DFT results

r2SCAN+U predicts that Sr3Ni2O6 [R-3c] (at 600 K) has a third- to second-order force ratio F3/F2 in percent at classical thermal displacements of 21, a percentage of the inverse lifetime of heat-carrying phonons due to four-phonon collisions of 9 and a wave-like tunneling share of κL in percent of 20.